Task: estimate the r2SCAN result for orthorhombic Sc2W3O12.
Answer: depth of the self-trapped electron's level 1.84 eV, electron self-trapping energy 0.54 eV and depth of the level of an electron self-trapped on W 1.84 eV